{"formula": "LaTi2Si2C", "sg": "P4/mmm", "xc": "r²SCAN", "cell volume (Z = 1) [Å³]": 101.9}
{"formula": "bismuth ferrite", "sg": "R3c", "xc": "PBEsol", "remark": "not the ground state; doubtful", "unit cell volume (hexagonal axes) [Å³]": 343.0, "number of atoms in the cell": 30}
{"formula": "Sr3CaO12", "sg": "C2", "xc": "HSE06", "unit cell volume [Å³]": 446.1, "number of formula units Z": 2, "volume per atom [Å³]": 13.94}
{"formula": "MgCd2ZnS4", "sg": "Cm", "xc": "PBEsol", "unit cell volume (16 atoms) [Å³]": 362.9}
{"formula": "In5PAsSb3", "sg": "R3m", "xc": "PET-OMat-S (machine-learned potential)", "cell volume V (hexagonal axes) [Å³]": 992.6, "number of formula units Z": 3}
{"formula": "Hf2WMoN4", "sg": "P4mm", "xc": "PBE", "cell volume V [Å³]": 87.48, "number of formula units Z": 1}
{"formula": "TaGeSi", "sg": "P4/mmm", "xc": "vdW-DF2", "volume of the unit cell [Å³]": 101.1, "number of formula units Z": 2}
{"formula": "Ba4AsH5", "sg": "C2/m", "xc": "r2SCAN+rVV10", "cell volume (Z = 2) [Å³]": 493.2, "volume per atom [Å³]": 24.66}
{"formula": "Ti2CrNi9", "sg": "P4/mmm", "xc": "r²SCAN", "unit-cell volume [Å³]": 135.2, "number of formula units Z": 1}
{"formula": "ZrNbGa4", "sg": "Pmmm", "xc": "r²SCAN", "volume of the unit cell (Z = 2) [Å³]": 202.2}
{"formula": "HgAlTeBr", "sg": "P3m1", "xc": "MACE-MPA-0 (machine-learned potential)", "remark": "doubtful: it relaxed to a cell whose proportions differ from the given one's by over 8%", "unit cell volume [Å³]": 157.7, "number of atoms in the cell": 4}
{"formula": "B5P3Sb2", "sg": "R3m", "xc": "PBEsol", "conventional cell volume (hexagonal axes, Z = 3) [Å³]": 420.8, "volume per atom [Å³]": 14.03}
{"formula": "Sn2SeTe", "sg": "Amm2", "xc": "rev-vdW-DF2", "volume of the unit cell [Å³]": 236.1, "number of atoms in the cell": 8}
{"formula": "Ti5Ga", "sg": "Cmmm", "xc": "PBEsol", "unit cell volume (12 atoms) [Å³]": 192.5}
{"formula": "scandium tantalate", "sg": "C2/c", "xc": "PET-OMat-S (machine-learned potential)", "unit-cell volume (24 atoms) [Å³]": 272.4}
{"formula": "LiSrCl3", "sg": "P6_3/mmc", "xc": "r2SCAN+rVV10", "unit cell volume (10 atoms) [Å³]": 208.6, "volume per atom [Å³]": 20.86}
{"formula": "Mg3Ga4Al2Te12", "sg": "P1", "xc": "r²SCAN", "volume of the unit cell (21 atoms) [Å³]": 732.1, "volume per atom [Å³]": 34.86}
{"formula": "BiMgPaO6", "sg": "P312", "xc": "r²SCAN", "unit cell volume (9 atoms) [Å³]": 117.8}
{"formula": "PbCuS2", "sg": "P4/mmm", "xc": "r²SCAN", "unit cell volume [Å³]": 81.95, "number of formula units Z": 1}
{"formula": "Sr5GdYAl(BO3)6", "sg": "P1", "xc": "r²SCAN", "cell volume (Z = 1) [Å³]": 386.6}
{"formula": "antimony selenoiodide", "sg": "P6_3mc", "xc": "HSE06+D3(BJ)", "unit cell volume (Z = 2) [Å³]": 183.8}
{"formula": "AuBeAs", "sg": "P6_3mc", "xc": "r2SCAN+D4", "cell volume V (6 atoms) [Å³]": 101.8}
{"formula": "LaScPtNiZn4", "sg": "Amm2", "xc": "HSE06", "volume of the conventional unit cell (16 atoms) [Å³]": 291.0}
{"formula": "cesium tetraiodogallate", "sg": "I-4", "xc": "r2SCAN+rVV10", "unit cell volume [Å³]": 518.3, "number of formula units Z": 2}